Within r2SCAN meta-GGA, CuAu-I ordered InGaAs2 in P-4m2 is found to have a lowest E_f (antisite pair) of -0.10 eV.